First-principles data

With r²SCAN+rVV10, we obtain for I4O12Zr (space group P4/n, No. 85) a magnitude of the I quadrupole coupling constant of 926 MHz and an I NQR frequency ν_NQR (highest line) of 275 MHz.

With r2SCAN meta-GGA, we obtain for Y2CoRu3 (space group R-3m) a N(E_F) of 0.66 per eV per atom.

With r2SCAN meta-GGA, we obtain for the La-Pd-Pt-In compound La3PdPt2In3 (space group P-62m, No. 189) a minimum palladium–indium bond distance d_min of 2.81 Å, a minimum platinum–indium bond distance d_min of 3.00 Å and a minimum lanthanum–platinum bond distance d_min of 3.12 Å.

Calculations on vacancy-ordered double perovskite cesium tin(IV) bromide (on the r2SCAN+rVV10 structure) with mTASK yield a calculated smallest valence-to-conduction band separation at the same k-point of 2.65 eV.

Calculations on IrBi2 (space group Pnnm) with r²SCAN+rVV10 yield a plasma energy ħω_p of 4.01 eV, a Fermi velocity v_F (rms) of 6.56 ×10⁵ m/s, a resistivity–mean free path product (ρλ) of 20.9 ×10⁻¹⁶ Ω m², a minimum plasma frequency of 3.43 eV, a maximum plasma energy ħω_p of 4.45 eV and a ρ × λ (best axis) of 16.7 ×10⁻¹⁶ Ω m².

With r2SCAN meta-GGA, we obtain for the Ti-Mo-Al compound Ti2MoAl5 (space group I4/mmm, No. 139) a volume of 15.4 Å3/atom.

With r2SCAN meta-GGA, we obtain for Mg2Ru2Sn (space group P4/mbm) an absolute value of the spin moment μ_S at the Ru site (SOC included) of 0.30 μB and a total spin moment (SOC included) of 0.58 μB per formula unit.

Calculations on sodium indium chloride (NaInCl3) (space group P21, No. 4) (temperature: 900, bands: hse06, carriers: electrons, doping: 19) with strained cells' stresses (r²SCAN) yield a P-wave modulus (AMSET input) of 34 GPa.

Calculations on the Ca-Zn-Ga compound CaZn2Ga3 (space group P6/mmm, No. 191) with r2SCAN meta-GGA yield a Ca 3d partial density of states at the Fermi level per eV per Ca atom of 0.31, a Zn 3d partial density of states at the Fermi level per eV per Zn atom of 0.013, a Ga 4s partial density of states at the Fermi level per eV per Ga atom of 0.11 and a Ga 4p partial density of states at the Fermi level per eV per Ga atom of 0.30.

With r2SCAN meta-GGA, we obtain for germanium diselenide (space group P63mc, No. 186) (-3% biaxial strain in the (0001) plane) an electronic density of states near the Fermi level (within about 0.2 eV) of 0.200 states/eV per atom.

With r2SCAN meta-GGA, we obtain for a neutral vanadium self-interstitial in V-Zn-Ga compound VZn3Ga3 (space group R-3m, No. 166) (28-atom cell) an electronic density of states near the Fermi level (within about 0.4 eV) of 0.348 states/eV per atom.

With DFT (PBEsol), we obtain for the Au-Cu-Ni-Ga compound Au2Cu3NiGa2 (space group Amm2, No. 38) a formation energy per atom of -0.11 eV per atom.

With r²SCAN+D3(BJ), we obtain for Al at the Mg position in AtBrMg (space group C2/m, No. 12) (1 in 12) an a-axis lattice constant of 14.69 Å, a lattice parameter b of 4.105 Å, a c-axis lattice parameter of 6.960 Å, a ⟨d⟩ from the doped site to its 6 NNs of 2.900 Å and a relative change in mean atomic volume of 0.319 %.

Calculations on Cs3KRb2Au3Cl3 (space group Cm) with DFT-LDA (remark: doubtful: it includes the strain energy of another functional's geometry) yield a formation energy per atom of -1.05 eV per atom.

Calculations on carbon oxysulfide (space group R3m, No. 160) (at 3 GPa) with r²SCAN-L yield an electron effective mass of 1.56 m_e.

Calculations on a-GeSiTe (atomic ratio Ge:Si:Te = 21:15:64) with HSE06 hybrid DFT (remark: a learned potential made the glass) yield a calculated E_g excluding tail states of 1.435 eV.

Calculations on hafnium zirconium nitride (HfZr5N5) (space group C2/m, No. 12) with r2SCAN meta-GGA yield an elastic modulus c44 of 119 GPa, an elastic modulus c55 of 141 GPa, an elastic modulus c66 of 114 GPa, an elastic modulus c15 of -13.6 GPa, an elastic modulus c25 of 4.2 GPa and an elastic modulus c35 of 7.2 GPa.

Calculations on As4BGaRb6 (space group C2, No. 5) with M08-SO yield a calculated E_g (direct) of 2.958 eV.

With r²SCAN+rVV10, we obtain for CuIn5Se4S4 (space group P-42m) (remark: without LO-TO splitting) a highest phonon wavenumber at q = 0 (without LO–TO splitting) of 359 cm^-1.

Calculations on barium ruthenium fluoride (BaRuF6) (space group P-1, No. 2) with r2SCAN meta-GGA yield a m_e* (DOS) of 3.4 m_e, an effective DOS N_c (T = 300 K) of 1.6e+20 per cm³, a ΔE to next CB (same spin) of 0.08 eV, a ΔE from CBM to opposite-spin CBM of 1.87 eV, an effective mass of a hole (m*_h) of 26 m_e and a valence band DOS mass of 16 m_e.

Calculations on ordered Zr0.75Ti0.25Se2 (space group R-3m, No. 166) with r²SCAN+rVV10 yield an E_hull of 25 meV atom⁻¹, a cohesive energy per atom of 5.18 eV per atom and a volumetric mass density of 5.17 g/cm³.

Calculations on interstitial S in SrAl2S4 (space group Fddd) with r²SCAN with HSE06 band edges yield a N_unpaired (q = +2) of 0.00, a N_unpaired (q = +1) of 1, a N_unpaired (q = 0) of 0.00 and a N_unpaired (q = -2) of 0.00.

Calculations on Ta2Ni9Ge (space group P4/mmm) with r2SCAN meta-GGA yield a lightness (L*) of 81, an a* (CIELAB colour) of 1, a colour coordinate b* of -2 and a CIELAB chroma C* of 2.

With r2SCAN meta-GGA, we obtain for Hf2ZrSSe5 (space group Cm) (+1% biaxial strain in the (001) plane) a calculated energy gap of 0.97 eV.

With rSCAN, we obtain for Ga2GeTe4 (space group I-4m2) (on the lattice of Sc2GeTe4) an electronic density of states near the Fermi level (within about 0.2 eV) of 0.581 states/eV per atom.

Calculations on a (101) slab of AlMoO5Si (space group Pmc21, No. 26) with r2SCAN meta-GGA (remark: may be polar) yield an E_surf of 1.40 J/m2.

Calculations on bismuth zinc indium sulfide (BiZnInS4) (space group Imma, No. 74) (at 300 K) with r2SCAN meta-GGA yield a phonon thermal conductivity in the a direction inside one 100 nm grain of 1.7 W m⁻¹ K⁻¹, a phonon thermal conductivity in the b direction inside one 100 nm grain of 1.5 W m⁻¹ K⁻¹ and a grain-interior phonon thermal conductivity parallel to c at 100 nm grain size of 1.4 W m⁻¹ K⁻¹.

Calculations on scandium indium telluride (ScInTe3) (space group Cmc21, No. 36) with HSE06 hybrid DFT yield a calculated energy gap of 1.16 eV.

With r2SCAN meta-GGA, we obtain for YBCO6.5 (space group Pmmm, No. 47) a magnetic moment per atom of 0.00 μB per atom.

With r²SCAN+rVV10, we obtain for silver manganese aluminum telluride (Ag2MnAlTe4) (space group I-4, No. 82) an absolute value of the spin moment μ_S at the Mn site (SOC included) of 4.18 μB and a total spin moment (SOC included) of 4.06 μB per formula unit.

Calculations on A15 AuTa3 with r2SCAN meta-GGA yield a d_NN(Ta–Ta) of 2.61 Å and a minimum tantalum–gold bond distance d_min of 2.91 Å.

Calculations on P at the C position in zeta-Fe2N-type tungsten semicarbide (1 in 8) with DFT-LDA (remark: doubtful: it includes the strain energy of another functional's geometry) yield a substitution energy of 2.35 eV.